DFT results

Co4LaSn6 [I-42m] | DFT-r2SCAN | main component Vzz of the EFG tensor at La: 12.9 ×10²¹ V/m² | ηQ(La): 0.00 | magnitude of the La quadrupole coupling constant: 64.5 MHz | highest La NQR frequency: 13.8 MHz | main component Vzz of the EFG tensor at Co: -1.31 ×10²¹ V/m² | ηQ(Co): 0.71
Se4SnTl2 [Ama2] | DFT-HSE06 | calculated E_gap: 1.7 eV